Simulation summary

| Crystal | Space group | Theory | Result |
|---|---|---|---|
| HfNiP | Pnma | r2SCAN | product of resistivity and electron mean free path along the least favourable axis 29.0 ×10⁻¹⁶ Ω m² |
| SbSe2 | Cmcm | r2SCAN+rVV10 | product of resistivity and electron mean free path along the least favourable axis 31.2 ×10⁻¹⁶ Ω m² |
| Ta₃Rh₄Cu | Pmma | r2SCAN | product of resistivity and electron mean free path along the least favourable axis 18.9 ×10⁻¹⁶ Ω m² |
| W₇Co₆ | R-3m | r2SCAN | product of resistivity and electron mean free path along the least favourable axis 25.9 ×10⁻¹⁶ Ω m² |
| ScHf2In3 | P4/mmm | r2SCAN | product of resistivity and electron mean free path along the least favourable axis 42.3 ×10⁻¹⁶ Ω m² |
| CaAg2AlS4 | I-42m | r2SCAN | product of resistivity and electron mean free path along the least favourable axis 75.5 ×10⁻¹⁶ Ω m² |
| Ca₂NiAl₃ | R-3m | r2SCAN | product of resistivity and electron mean free path along the least favourable axis 14.6 ×10⁻¹⁶ Ω m² |
| Y₂Ta₂C₃ | C2/m | r2SCAN | product of resistivity and electron mean free path along the least favourable axis 32.5 ×10⁻¹⁶ Ω m² |
| YCoRuGa2 | I-4m2 | r2SCAN | product of resistivity and electron mean free path along the least favourable axis 63.8 ×10⁻¹⁶ Ω m²; degree of spin polarization of the current -4 % |
| Sc₃AgIn₂ | P4/mmm | r2SCAN | product of resistivity and electron mean free path along the least favourable axis 41.9 ×10⁻¹⁶ Ω m² |
| VMnSi | P-62m | r2SCAN | product of resistivity and electron mean free path along the least favourable axis 32.1 ×10⁻¹⁶ Ω m² |
| AgBi2PuO8 | C2/m | r2SCAN | product of resistivity and electron mean free path along the least favourable axis 474 ×10⁻¹⁶ Ω m² |
| ZnAlSn | P4/nmm | r2SCAN | product of resistivity and electron mean free path along the least favourable axis 7.86 ×10⁻¹⁶ Ω m² |
| ZnAl₃ | R-3m | r2SCAN | product of resistivity and electron mean free path along the least favourable axis 6.67 ×10⁻¹⁶ Ω m² |
| ZrMnSi | P-62m | r2SCAN | product of resistivity and electron mean free path along the least favourable axis 50.4 ×10⁻¹⁶ Ω m²; degree of spin polarization of the current 16 % |
| Sc2ZrRu3Ge3 | Amm2 | r2SCAN | product of resistivity and electron mean free path along the least favourable axis 122 ×10⁻¹⁶ Ω m²; degree of spin polarization of the current 4 % |
| Mg₂Co₅B₄ | Fmmm | r2SCAN | product of resistivity and electron mean free path along the least favourable axis 51.8 ×10⁻¹⁶ Ω m²; degree of spin polarization of the current -35 % |
| Ni₃Te₄Se₂ | C2/m | r2SCAN | product of resistivity and electron mean free path along the least favourable axis 23.7 ×10⁻¹⁶ Ω m² |
| Y2ScIn3 | P4/mmm | r2SCAN | product of resistivity and electron mean free path along the least favourable axis 33.5 ×10⁻¹⁶ Ω m² |
| Sc₃Pd₄Al₂ | P-3m1 | r2SCAN | product of resistivity and electron mean free path along the least favourable axis 27.4 ×10⁻¹⁶ Ω m² |
| VFeCoRu | Pmmm | r2SCAN | product of resistivity and electron mean free path along the least favourable axis 15.3 ×10⁻¹⁶ Ω m²; degree of spin polarization of the current 32 % |
| Mo₂Fe | I4/mcm | r2SCAN | product of resistivity and electron mean free path along the least favourable axis 12.4 ×10⁻¹⁶ Ω m² |
| La₂Au₆In | P-3m1 | r2SCAN | product of resistivity and electron mean free path along the least favourable axis 18.6 ×10⁻¹⁶ Ω m² |
| Zr₃PtC | Imma | r2SCAN | product of resistivity and electron mean free path along the least favourable axis 32.5 ×10⁻¹⁶ Ω m² |
| Sr2Ni2In | C2/c | r2SCAN | product of resistivity and electron mean free path along the least favourable axis 40.2 ×10⁻¹⁶ Ω m² |
| Sr₃Rh₇Si₂ | R-3m | r2SCAN | product of resistivity and electron mean free path along the least favourable axis 22.1 ×10⁻¹⁶ Ω m² |
| Mg₅Rh₃ | Cmmm | r2SCAN | product of resistivity and electron mean free path along the least favourable axis 36.4 ×10⁻¹⁶ Ω m² |
| Sc₂ZnIn₂ | Amm2 | r2SCAN | product of resistivity and electron mean free path along the least favourable axis 19.9 ×10⁻¹⁶ Ω m²; degree of spin polarization of the current -17 % |
| Li₃PmBi₂ | P-3m1 | r2SCAN | product of resistivity and electron mean free path along the least favourable axis 745 ×10⁻¹⁶ Ω m² |
| Pt₉ZnSn₂ | P4/mmm | r2SCAN | product of resistivity and electron mean free path along the least favourable axis 31.6 ×10⁻¹⁶ Ω m² |
| Ba₂NiGa₇ | P-4m2 | r2SCAN | product of resistivity and electron mean free path along the least favourable axis 30.4 ×10⁻¹⁶ Ω m² |
| ordered TiFe₂Ga₀.₅Al₀.₅ | P4/mmm | r2SCAN | product of resistivity and electron mean free path along the least favourable axis 37.1 ×10⁻¹⁶ Ω m²; degree of spin polarization of the current 21 % |